Calculated properties

According to optB88-vdW, CuInTe2 (Pmn21) has a conventional cell volume (8 atoms) of 258.1 Å³ and a volume per atom of 32.26 Å³.
According to PBEsol, NiIn₄ (#68) has a conventional cell volume (20 atoms) of 438.6 Å³.
According to PET-MAD-S 1.6 (machine-learned potential), In₃GaP₂Sb₂ (#42) has a conventional cell volume (32 atoms) of 912.7 Å³ and a volume per atom of 28.52 Å³.
At the PBE level, ZrTaWSi₆ (#3) shows a conventional cell volume of 133.8 Å³, a number of formula units Z of 1 and a volume per atom of 14.87 Å³.
According to r2SCAN+rVV10, LiAl₇As₆S₂ (#115) has a conventional cell volume of 350.4 Å³, a number of atoms in the cell of 16 and a volume per atom of 21.90 Å³.
At the r2SCAN+D4 level, GaI₂Br (#14) shows a conventional cell volume of 624.0 Å³ and a number of atoms in the cell of 16.
According to HSE06, Ta₁₂RhAuSb₂ (#25) has a conventional cell volume of 285.0 Å³, a number of formula units Z of 1 and a volume per atom of 17.81 Å³.
At the EAM (force field) level, TiAl (#129) (remark: doubtful: it relaxed to a cell whose proportions differ from the given one's by over 8%) shows a conventional cell volume of 66.32 Å³ and a number of atoms in the cell of 4.
At the PET-MAD-S 1.6 (machine-learned potential) level, CaLi2 (Fd-3m) shows a conventional cell volume of 684.7 Å³ and a number of atoms in the cell of 24.
At the rev-vdW-DF2 level, PtSbS₃ (#12) shows a conventional cell volume (Z = 4) of 420.2 Å³ and a volume per atom of 21.01 Å³.
At the PBEsol level, Rh₈CoNi (#10) shows a conventional cell volume of 130.0 Å³, a number of formula units Z of 1 and a volume per atom of 13.00 Å³.
According to r²SCAN, AlI3O9 (P63) has a conventional cell volume (26 atoms) of 369.6 Å³.